Simulation summary

When monoclinic CoPtPdNi (space group P2/m) is calculated with r2SCAN meta-GGA, the volume of the unit cell (Z = 1) is 53.14 Å³.
We ran GGA-PBEsol on body-centered cubic strontium and found that its volume of the unit cell (2 atoms) is 101.8 Å³.
When pyrite-type TiO2 (space group Pa-3) is calculated with RPBE, the volume of the unit cell (Z = 4) is 120.3 Å³ and the volume per atom is 10.02 Å³.
When vacancy-ordered double perovskite K2PdCl6 (space group Fm-3m) is calculated with r²SCAN+rVV10, the volume of the unit cell is 889.9 Å³ and the number of atoms in the cell is 36.
When tetragonal CsScBrCl₂ (space group P4/mmm) is calculated with GGA-PBE, the volume of the unit cell is 147.3 Å³ and the number of formula units Z is 1.
When cubic PdAuIn₂ (space group Fm3̄m) is calculated with r²SCAN+rVV10, the volume of the unit cell (Z = 4) is 293.4 Å³ and the volume per atom is 18.34 Å³.
When CoPdNi4 (space group Pm) is calculated with PET-OMat-S (machine-learned potential), the volume of the unit cell (Z = 1) is 69.83 Å³.
We ran GGA-PBEsol on Ga3AlN4 (space group Pm) and found that its volume of the unit cell is 89.09 Å³, its number of atoms in the cell is 8 and its volume per atom is 11.14 Å³.
When rhombohedral Fe₂Ir₃ (space group R3̄m) is calculated with r2SCAN meta-GGA, the volume of the unit cell (hexagonal axes, 15 atoms) is 202.7 Å³.
When SrTi2HfO6 (space group P4/mmm) is calculated with GGA-PBEsol, the volume of the unit cell (Z = 1) is 113.4 Å³ and the volume per atom is 11.34 Å³.
We ran DFT-LDA on monoclinic Sn₃Zn₃Te₅Se (space group Cm) and found that its volume of the unit cell (24 atoms) is 721.6 Å³.
We ran GGA-PBEsol on rhombohedral Rh₃Ni₂ (space group R3̄m) and found that its volume of the unit cell (hexagonal axes) is 186.5 Å³, its number of formula units Z is 3 and its volume per atom is 12.43 Å³.
When rhombohedral silver bismuth sulfide (space group R3̄m) is calculated with PW91, the volume of the unit cell (hexagonal axes) is 270.2 Å³ and the number of atoms in the cell is 12.
When NaCl-type barium sulfide is calculated with GGA-PBEsol, the volume of the unit cell (8 atoms) is 256.2 Å³ and the volume per atom is 32.03 Å³.
We ran r2SCAN meta-GGA on tetragonal Zn₂TeO₄F₂ (space group P4₂/mnm) and found that its volume of the unit cell (Z = 2) is 205.6 Å³.
When cubic MnRu (space group Pm3̄m) is calculated with GGA-PBEsol, the volume of the unit cell (Z = 1) is 25.77 Å³.